Ni2Cu2RhTi (space group #44) (1/1 SL) was studied in r2SCAN meta-GGA, where its average distance between Ni and its 6 nearest neighbours equals 2.348 Å.